At the r2SCAN level, Cs2NaFe(CN)6 (P2_1/c, monoclinic) (remark: the magnetic order is undecided) shows a site magnetic moment (max.) of 0.87 μB, a volume magnetization μ_0M of 0.04 T and an energy of the lowest non-ferromagnetic order relative to the ferromagnetic state of 0.0 meV per magnetic atom.